DFT results

Task: estimate the optPBE-vdW result for ScMnGe (space group P-62m).
Answer: cell volume 148.3 Å³ and number of atoms in the cell 9

Q: What does r²SCAN+rVV10 give for C3H8N2O (space group P21/c)?
A: The unit-cell volume (56 atoms) is 455.8 Å³ and the volume per atom is 8.140 Å³.

Q: What does r²SCAN+rVV10 give for SeI3Br2 (space group Pmm2)?
A: The conventional cell volume is 247.0 Å³ and the number of atoms in the cell is 6.

Q: What does r2SCAN give for Nb<sub>4</sub>CuIn (space group I422, tetragonal)?
A: The volume of the unit cell (12 atoms) is 214.0 Å³.

Task: estimate the PBEsol result for TaAl (space group Cmcm).
Answer: unit cell volume (Z = 4) 130.9 Å³

Task: estimate the r2SCAN result for Ag<sub>3</sub>Sn (space group I4/mmm, tetragonal).
Answer: conventional cell volume 151.2 Å³ and number of formula units Z 2

Task: estimate the PBE0 result for KSbTe2 (space group R3m).
Answer: unit cell volume (hexagonal axes, 12 atoms) 427.1 Å³

Q: What does PBEsol give for cubic cesium cadmium tribromide?
A: The volume of the unit cell (Z = 1) is 164.9 Å³ and the volume per atom is 32.98 Å³.